| Formula | Space group | Functional | Result |
|---|---|---|---|
| monoclinic Ag7CaO28P8 | C2 | r²SCAN | unit cell volume 1119 Å³; number of formula units Z 2 |
| rhombohedral InMn2PbPd4 | R-3m | MACE-MPA-0 (machine-learned potential) | conventional cell volume (hexagonal axes, Z = 3) 409.2 Å³ |
| half-Heusler PbPdZr | - | r²SCAN | conventional cell volume (Z = 4) 267.1 Å³; volume per atom 22.26 Å³ |
| W3MoO12 | Pmm2 | r²SCAN | cell volume V (16 atoms) 223.8 Å³ |